Computed values

We ran r²SCAN+rVV10 on C12H10Cl2HgN2O4 (P-1) and found that its E_hull is 214 meV per atom, its atomisation energy per atom is 4.89 eV per atom, its crystal density is 2.55 g cm⁻³ and its formation energy with SOC is -0.366 eV per atom.
We ran hybrid DFT (HSE06) on C2H9N4NaO3S (P-1, triclinic) and found that its calculated min. direct gap is 4.64 eV and its calculated energy gap including spin-orbit interaction is 4.61 eV.